DFT results

[r2SCAN+rVV10] amorphous Si81Y13La6 oxide (remark: a learned potential made the glass): phonon heat capacity C_v(100 K) in the harmonic approximation = 0.239 kJ/(kg K), phonon heat capacity C_v(150 K) in the harmonic approximation = 0.364 kJ/(kg K), phonon heat capacity C_v(200 K) in the harmonic approximation = 0.466 kJ/(kg K), phonon heat capacity C_v(250 K) in the harmonic approximation = 0.551 kJ/(kg K), phonon heat capacity C_v(300 K) in the harmonic approximation = 0.622 kJ/(kg K), phonon heat capacity C_v(400 K) in the harmonic approximation = 0.728 kJ/(kg K)
[r2SCAN+rVV10] amorphous C41Si30H20N9 at 2.098 g/cm³ (remark: a learned potential made the glass): phonon heat capacity C_v(500 K) in the harmonic approximation = 1.17 kJ/(kg K), phonon heat capacity C_v(600 K) in the harmonic approximation = 1.27 kJ/(kg K)
[r2SCAN+rVV10] a-SiBAlON (25.9 at.% Si, 8.9 at.% B, 2.2 at.% Al, 52.3 at.% O and 10.7 at.% N) (remark: a learned potential made the glass; the cells have voids): phonon heat capacity C_v(100 K) in the harmonic approximation = 0.255 kJ/(kg K), phonon heat capacity C_v(150 K) in the harmonic approximation = 0.409 kJ/(kg K), phonon heat capacity C_v(200 K) in the harmonic approximation = 0.542 kJ/(kg K), phonon heat capacity C_v(250 K) in the harmonic approximation = 0.658 kJ/(kg K), phonon heat capacity C_v(300 K) in the harmonic approximation = 0.756 kJ/(kg K), phonon heat capacity C_v(400 K) in the harmonic approximation = 0.909 kJ/(kg K)
[r2SCAN+rVV10] a-Se-Ge-Sb (35 at.% Ge and 14 at.% Sb, balance Se) (remark: a learned potential made the glass): phonon heat capacity C_v(500 K) in the harmonic approximation = 0.296 kJ/(kg K), phonon heat capacity C_v(600 K) in the harmonic approximation = 0.298 kJ/(kg K)
[r2SCAN+rVV10] amorphous silicon zirconium boron oxide (Si₀.₇₅Zr₀.₁₇B₀.₀₈O₁.₉₆) (remark: a learned potential made the glass; the cells have voids): phonon heat capacity C_v(500 K) in the harmonic approximation = 0.851 kJ/(kg K), phonon heat capacity C_v(600 K) in the harmonic approximation = 0.905 kJ/(kg K)
[r2SCAN+rVV10] a-Hf-Zr-Ti-O (cation ratio Hf:Zr:Ti = 56:39:5) (remark: a learned potential made the glass): phonon heat capacity C_v(100 K) in the harmonic approximation = 0.135 kJ/(kg K), phonon heat capacity C_v(150 K) in the harmonic approximation = 0.205 kJ/(kg K), phonon heat capacity C_v(200 K) in the harmonic approximation = 0.261 kJ/(kg K), phonon heat capacity C_v(250 K) in the harmonic approximation = 0.303 kJ/(kg K), phonon heat capacity C_v(300 K) in the harmonic approximation = 0.333 kJ/(kg K), phonon heat capacity C_v(400 K) in the harmonic approximation = 0.372 kJ/(kg K)
[r2SCAN+rVV10] a-Se-Ge-Te-P (10 at.% Ge, 7 at.% Te and 5 at.% P, balance Se) (remark: a learned potential made the glass): phonon heat capacity C_v(100 K) in the harmonic approximation = 0.220 kJ/(kg K), phonon heat capacity C_v(150 K) in the harmonic approximation = 0.259 kJ/(kg K), phonon heat capacity C_v(200 K) in the harmonic approximation = 0.279 kJ/(kg K), phonon heat capacity C_v(250 K) in the harmonic approximation = 0.291 kJ/(kg K), phonon heat capacity C_v(300 K) in the harmonic approximation = 0.297 kJ/(kg K), phonon heat capacity C_v(400 K) in the harmonic approximation = 0.304 kJ/(kg K)
[r²SCAN] amorphous Co56B28Hf10Ni6 (remark: a learned potential made the glass): phonon heat capacity C_v(500 K) in the harmonic approximation = 0.405 kJ/(kg K), phonon heat capacity C_v(600 K) in the harmonic approximation = 0.413 kJ/(kg K)
[r2SCAN+rVV10] amorphous Ge35Sb35Se30 (remark: a learned potential made the glass): phonon heat capacity C_v(100 K) in the harmonic approximation = 0.199 kJ/(kg K), phonon heat capacity C_v(150 K) in the harmonic approximation = 0.232 kJ/(kg K), phonon heat capacity C_v(200 K) in the harmonic approximation = 0.248 kJ/(kg K), phonon heat capacity C_v(250 K) in the harmonic approximation = 0.256 kJ/(kg K), phonon heat capacity C_v(300 K) in the harmonic approximation = 0.261 kJ/(kg K), phonon heat capacity C_v(400 K) in the harmonic approximation = 0.265 kJ/(kg K)
[r2SCAN+rVV10] amorphous Ta71Ti29 oxide (remark: a learned potential made the glass): phonon heat capacity C_v(100 K) in the harmonic approximation = 0.143 kJ/(kg K), phonon heat capacity C_v(150 K) in the harmonic approximation = 0.213 kJ/(kg K), phonon heat capacity C_v(200 K) in the harmonic approximation = 0.268 kJ/(kg K), phonon heat capacity C_v(250 K) in the harmonic approximation = 0.310 kJ/(kg K), phonon heat capacity C_v(300 K) in the harmonic approximation = 0.341 kJ/(kg K), phonon heat capacity C_v(400 K) in the harmonic approximation = 0.383 kJ/(kg K)
[r2SCAN+rVV10] amorphous yttrium scandium zirconium hafnium oxide (Y₀.₆₃Sc₀.₂₁Zr₀.₀₉Hf₀.₀₇O₁.₅₈) (remark: a learned potential made the glass): phonon heat capacity C_v(500 K) in the harmonic approximation = 0.527 kJ/(kg K), phonon heat capacity C_v(600 K) in the harmonic approximation = 0.541 kJ/(kg K)
[r2SCAN+rVV10] a-Si:H (12 at.% H, 2.099 g/cc) (remark: a learned potential made the glass): phonon heat capacity C_v(500 K) in the harmonic approximation = 0.883 kJ/(kg K), phonon heat capacity C_v(600 K) in the harmonic approximation = 0.910 kJ/(kg K)
[r2SCAN+rVV10] amorphous Sn76Si24 oxide (remark: a learned potential made the glass): phonon heat capacity C_v(100 K) in the harmonic approximation = 0.168 kJ/(kg K), phonon heat capacity C_v(150 K) in the harmonic approximation = 0.253 kJ/(kg K), phonon heat capacity C_v(200 K) in the harmonic approximation = 0.321 kJ/(kg K), phonon heat capacity C_v(250 K) in the harmonic approximation = 0.373 kJ/(kg K), phonon heat capacity C_v(300 K) in the harmonic approximation = 0.414 kJ/(kg K), phonon heat capacity C_v(400 K) in the harmonic approximation = 0.469 kJ/(kg K)
[r2SCAN+rVV10] a-Si-Sr-O (cation ratio Si:Sr = 89:11) (remark: a learned potential made the glass): phonon heat capacity C_v(100 K) in the harmonic approximation = 0.257 kJ/(kg K), phonon heat capacity C_v(150 K) in the harmonic approximation = 0.392 kJ/(kg K), phonon heat capacity C_v(200 K) in the harmonic approximation = 0.504 kJ/(kg K), phonon heat capacity C_v(250 K) in the harmonic approximation = 0.598 kJ/(kg K), phonon heat capacity C_v(300 K) in the harmonic approximation = 0.677 kJ/(kg K), phonon heat capacity C_v(400 K) in the harmonic approximation = 0.797 kJ/(kg K)
[r2SCAN+rVV10] amorphous Si38B34Al28 oxide (remark: a learned potential made the glass; the cells have voids): phonon heat capacity C_v(500 K) in the harmonic approximation = 1.05 kJ/(kg K), phonon heat capacity C_v(600 K) in the harmonic approximation = 1.13 kJ/(kg K)
[r2SCAN+rVV10] a-Se-As-Ge (32 at.% As and 32 at.% Ge, balance Se) (remark: a learned potential made the glass): phonon heat capacity C_v(100 K) in the harmonic approximation = 0.221 kJ/(kg K), phonon heat capacity C_v(150 K) in the harmonic approximation = 0.269 kJ/(kg K), phonon heat capacity C_v(200 K) in the harmonic approximation = 0.292 kJ/(kg K), phonon heat capacity C_v(250 K) in the harmonic approximation = 0.305 kJ/(kg K), phonon heat capacity C_v(300 K) in the harmonic approximation = 0.312 kJ/(kg K), phonon heat capacity C_v(400 K) in the harmonic approximation = 0.319 kJ/(kg K)
[r2SCAN+rVV10] amorphous silicon aluminum boron oxide (Si₀.₅₈Al₀.₃₂B₀.₁O₁.₇₉) (remark: a learned potential made the glass): phonon heat capacity C_v(100 K) in the harmonic approximation = 0.266 kJ/(kg K), phonon heat capacity C_v(150 K) in the harmonic approximation = 0.423 kJ/(kg K), phonon heat capacity C_v(200 K) in the harmonic approximation = 0.557 kJ/(kg K), phonon heat capacity C_v(250 K) in the harmonic approximation = 0.670 kJ/(kg K), phonon heat capacity C_v(300 K) in the harmonic approximation = 0.763 kJ/(kg K), phonon heat capacity C_v(400 K) in the harmonic approximation = 0.905 kJ/(kg K)
[r2SCAN+rVV10] amorphous tin silicon indium oxide (Sn₀.₅₅Si₀.₂₈In₀.₁₇O₁.₉₁₅) (remark: a learned potential made the glass): phonon heat capacity C_v(500 K) in the harmonic approximation = 0.508 kJ/(kg K), phonon heat capacity C_v(600 K) in the harmonic approximation = 0.529 kJ/(kg K)
[r²SCAN] Fe-Zr-P amorphous alloy (20 at.% Zr and 18 at.% P, balance Fe) (remark: a learned potential made the glass): phonon heat capacity C_v(500 K) in the harmonic approximation = 0.413 kJ/(kg K), phonon heat capacity C_v(600 K) in the harmonic approximation = 0.417 kJ/(kg K)
[r2SCAN+rVV10] amorphous bismuth tantalum oxide (Bi₀.₅₆Ta₀.₄₄O₁.₉₄) (remark: a learned potential made the glass): phonon heat capacity C_v(500 K) in the harmonic approximation = 0.292 kJ/(kg K), phonon heat capacity C_v(600 K) in the harmonic approximation = 0.301 kJ/(kg K)
[r2SCAN+rVV10] a-SiBAlON (34.4 at.% Si, 2.3 at.% B, 1.9 at.% Al, 33.7 at.% O and 27.6 at.% N) (remark: a learned potential made the glass): phonon heat capacity C_v(500 K) in the harmonic approximation = 0.976 kJ/(kg K), phonon heat capacity C_v(600 K) in the harmonic approximation = 1.05 kJ/(kg K)
[r2SCAN+rVV10] a-YAlHfON (16.2 at.% Y, 14.5 at.% Al, 11.9 at.% Hf, 32.1 at.% O and 25.2 at.% N) (remark: a learned potential made the glass): phonon heat capacity C_v(500 K) in the harmonic approximation = 0.456 kJ/(kg K), phonon heat capacity C_v(600 K) in the harmonic approximation = 0.472 kJ/(kg K)
[r²SCAN] Ni₃B amorphous alloy (remark: a learned potential made the glass): phonon heat capacity C_v(500 K) in the harmonic approximation = 0.498 kJ/(kg K), phonon heat capacity C_v(600 K) in the harmonic approximation = 0.508 kJ/(kg K)
[r2SCAN+rVV10] amorphous Ge24S50Te26 (remark: a learned potential made the glass): phonon heat capacity C_v(500 K) in the harmonic approximation = 0.361 kJ/(kg K), phonon heat capacity C_v(600 K) in the harmonic approximation = 0.365 kJ/(kg K)